1. BaMoF7 (P21/m): r2SCAN+U shifted to the HSE06 gap theoretical onset–gap separation (E_onset − E_gap) 2.60 eV, direct absorption onset at α = 10 μm⁻¹ 5.72 eV, direct absorption coefficient at 589 nm 0.094 per μm, maximum theoretical PV efficiency for a 0.5-micrometer-thick absorber (direct absorption only) 2.6 %
2. O2PbPt (Imma, No. 74): DFT-r2SCAN DOS effective mass m_d* of the conduction band 2.1 m_e, conduction band effective density of states N_c at 300 K 7.4e+19 per cm³, energy separation to the next conduction band 0.43 eV, m_h* 0.37 m_e, m_h* (DOS) 0.36 m_e, effective density of states in the valence band at 300 K 5.3e+18 per cm³
3. Ca3Ga2N4 (C2/c, No. 15), V_N, 8f site at (0.12, 0.33, 0.02), most favorable growth conditions for the defect: r2SCAN with HSE06 band edges (remark: further charges may be stable) formation energy at the VBM for charge state -3 11.04 eV
4. CoHfP (Pnma, No. 62): DFT-r2SCAN square root of the a-axis mean-square displacement of P at 298 K 0.057 angstrom, r.m.s. amplitude of vibration of phosphorus parallel to the b axis at 298 K 0.055 angstrom, 298 K rms displacement ⟨u_c²⟩^(1/2) of phosphorus atoms 0.065 angstrom